Simulation summary

β-tantalum oxynitride, element: N, hole: whole
functional: HSE06, with a whole hole
HSE06 N K-edge energy at the first inflection point: 396.8 eV
photon energy of the first N K-edge NEXAFS peak at the HSE06 level: 399.15 eV
HSE06 absorption cross section at the first N K-edge peak: 0.965 Mb
position of the nitrogen K-edge absorption maximum calculated with HSE06: 401.3 eV